With VASP (HSE06 single points, Freysoldt), we obtain for three-coordinated O vacancy next to the Ti dopant in the polar phase of HfO2 (Δμ(O) = −4 eV) an energy depth of the first captured electron of 2.88 eV, an optical ionisation energy of the first captured electron of 3.84 eV, a correlation energy (U) of 0.706 eV and a binding energy (BE) of 0.463 eV.